| compound | symmetry | theory | result |
|---|---|---|---|
| tetragonal Zr$_5$Ga$_2$Sb | I4/mcm | DFT-r2SCAN | maximum ρλ over the transport axes 24.2 ×10⁻¹⁶ Ω m² |
| V2CoRh6 | Fmmm | DFT-r2SCAN | maximum ρλ over the transport axes 12.3 ×10⁻¹⁶ Ω m²; charge-current spin polarization P$_j$ -12 % |